According to r2SCAN meta-GGA, CsTaF6 (space group R-3) has a hole self-trapping energy of 2.06 eV and a depth of the self-trapped hole's level of 4.84 eV.
According to r²SCAN+rVV10, layered α-lithium aluminum oxide has a hole self-trapping energy of 0.71 eV and a depth of the self-trapped hole's level of 2.24 eV.
At the r2SCAN meta-GGA level, Pb4B6O13 (space group I-43m) shows a hole self-trapping energy of 0.93 eV and a depth of the self-trapped hole's level of 1.97 eV.
At the r2SCAN meta-GGA level, La3Sb5O12 (space group I-43m) shows a hole self-trapping energy of 0.82 eV and a depth of the self-trapped hole's level of 1.80 eV.